Calculated properties

formula  symmetry  system  theory  remark  result
ZnGaAlO4  Imma  Al on Ga's site, in the growth that favours it most  r2SCAN with HSE06 band edges  Its formation energy is below zero at every Fermi level, so either the crystal takes up this defect in bulk, or a competing phase that would limit it isn't listed  energy of defect formation with the Fermi level at the gap centre -0.13 eV
amorphous silicon lithium aluminum oxide (Li/(Si+Li+Al) = 0.28, Al/(Si+Li+Al) = 0.14)  -  -  r2SCAN+rVV10  a learned potential made the glass  gravimetric density 2.372 g/cc; Young's modulus 69.594 GPa; average number of nearest neighbors per cation 3.962; mean nearest-neighbour bond distance 1.751 Å; energy of formation from the elements -2.912 eV atom⁻¹
Y(SeO₃)F  P2₁/m  substitutional Cl on the O site, 2e position (0.08, 0.25, 0.48), grown under conditions most conducive to this defect  r2SCAN with HSE06 band edges  -  energy of defect formation with the Fermi level at the gap centre 1.82 eV
BaPd₃Sn₂  P6mm  -  r2SCAN  -  optical reflectivity R at 450 nm 46 %; optical reflectivity R at 550 nm 46 %; optical reflectivity R at 633 nm 51 %; optical reflectivity R at 650 nm 51 %
BaMgF4  Cmc21  -  r2SCAN  -  electron density-of-states effective mass 0.54 mₑ; CB effective density of states at 300 K 1e+19 cm⁻³; E_CB2 − E_CB1 1.09 eV; effective mass of holes 9.9 mₑ; m_dh* 24 mₑ; VB effective density of states at 300 K 2.9e+21 cm⁻³
AgHg₂AlSe₂S₂  P1  -  r2SCAN  -  volumetric mass density 6.239 g/cc; mean nearest-neighbour (NN) spacing 2.412 Å; lattice parameter along the a axis 7.051 Å; unit-cell edge length b 7.092 Å; unit-cell edge length c 8.425 Å; Al-site bond length averaged over the 4 nearest neighbours 2.332 Å
lanthanum aluminum germanide (LaAlGe)  I4₁md  P at infinite dilution  r2SCAN  it replaces Ge; with a chemical potential of -1.18 eV for the replaced atom  solution energy relative to the elemental solute -1.47 eV
Sc4BS3  R-3m  -  LDA  -  volumetric mass density 3.73 g/cc; ΔE vs. competing phases 131 meV atom⁻¹; electronic DOS g(E_F) 0.74 per eV per atom
LaMn₂AmO₆  Pmc2₁  -  r2SCAN+U  -  average Bader volume of La 17.4 Å3; average Bader volume of Mn 7.7 Å3; average Bader volume of Am 16.8 Å3; average Bader volume of O 12.0 Å3
LiSr2CuO4  P4/mmm  -  PBEsol+DMFT  -  largest local d moment surviving at long times in the paramagnet 0.014 Bohr magnetons; largest instantaneous d-shell magnetic moment 0.803 Bohr magnetons
Cr₃NiP₄  Cc  -  PET-OMat-S (machine-learned potential)  -  bulk modulus 146 GPa
LaMg4Cu  Pmma  -  r2SCAN  -  imaginary part of the dielectric constant due to interband transitions at 3 eV 7.2; imaginary part of the dielectric constant due to interband transitions at 5 eV 3.6
V₂Pd₈Sn  C2/m  -  r2SCAN  -  worst-axis ρ_0λ 24.9 ×10⁻¹⁶ Ω m²
Sc11Ir4  Fm-3m  -  r2SCAN  -  elastic stiffness constant C11 172 GPa; elastic stiffness constant C12 74.2 GPa; elastic stiffness constant C44 29.8 GPa
ZrNiIrAl  F-43m  -  r2SCAN  -  n(Al 3p) per atom summed over filled states 2.4; occupied Al 3p band center relative to the valence band maximum -3.65 eV
FrNaFe₂Cl₈  C2/m  -  r2SCAN+U+rVV10 shifted to the HSE06 gap  -  energy at which direct absorption first reaches 1 per micrometre 3.73 eV; calculated absorption threshold measured from the band-gap energy 0.10 eV; energy at which direct absorption first reaches 10 per micrometre 3.88 eV; direct-transition absorption coefficient α(589 nm) 0.00 per μm; photovoltaic efficiency limit of a 0.5 μm film from direct optical transitions 0.5 %